{"compound": "Sn2HgMgP4", "space_group": "I-4", "method": "r2SCAN+rVV10 with HSE06 band edges", "p type limit above valence band [eV]": 0.59, "n type limit below conduction band [eV]": -0.27}
{"compound": "Ga6Ba2O11", "space_group": "Pnnm", "method": "r2SCAN with HSE06 band edges", "p type limit above valence band [eV]": 1.01, "n type limit below conduction band [eV]": 0.02}
{"compound": "YAB (YAl3B4O12)", "method": "r2SCAN with HSE06 band edges", "remark": "only lower bounds", "p type limit above valence band [eV]": 1.17, "n type limit below conduction band [eV]": 1.72}
{"compound": "ZnAg2SiTe4", "space_group": "I-4", "method": "r2SCAN+rVV10 with HSE06 band edges", "p type limit above valence band [eV]": 0.02, "n type limit below conduction band [eV]": 0.99}
{"compound": "Zn2OS", "space_group": "I-42d", "method": "r2SCAN with HSE06 band edges", "p type limit above valence band [eV]": 0.34, "n type limit below conduction band [eV]": -0.87}
{"compound": "Se2S", "space_group": "C2", "method": "r2SCAN+rVV10 with HSE06 band edges", "p type limit above valence band [eV]": -0.58}
{"compound": "ZnMgTeSe", "space_group": "R3m", "method": "r2SCAN+rVV10 with HSE06 band edges", "p type limit above valence band [eV]": -0.36, "n type limit below conduction band [eV]": 0.26}
{"compound": "KNa2O2H", "space_group": "I4mm", "method": "r2SCAN with HSE06 band edges", "remark": "only lower bounds", "p type limit above valence band [eV]": 0.52, "n type limit below conduction band [eV]": 0.72}
{"compound": "PtRb2Cl6", "space_group": "Fm-3m", "method": "r2SCAN+rVV10 with HSE06 band edges", "remark": "only lower bounds", "p type limit above valence band [eV]": -0.17, "n type limit below conduction band [eV]": -0.64}
{"compound": "PdBaTe", "space_group": "I4_1md", "method": "r2SCAN+rVV10 with HSE06 band edges", "p type limit above valence band [eV]": -0.73, "n type limit below conduction band [eV]": -0.42}